With G₀W₀@r2SCAN, we obtain for B2 nickel monoaluminide (No. 221) a τ_e at 2 eV (G₀W₀) of 9.0 fs, a hot-electron inelastic mean free path at 2 eV calculated with G0W0 of 6.6 nm, a hot-electron inelastic mean free path at 5 eV calculated with G0W0 of 3.4 nm, a hot-hole lifetime at 2 eV (G0W0) of 5.2 fs and a hole IMFP at 2 eV (G0W0) of 0.9 nm. Calculations on Pt5ZnP (No. 123) with G₀W₀@r2SCAN yield a τ_e at 2 eV (G₀W₀) of 11.6 fs, a hot-electron inelastic mean free path at 2 eV calculated with G0W0 of 8.4 nm, a hot-electron inelastic mean free path at 5 eV calculated with G0W0 of 2.45 nm, a hot-hole lifetime at 2 eV (G0W0) of 5.3 fs and a hole IMFP at 2 eV (G0W0) of 1.5 nm.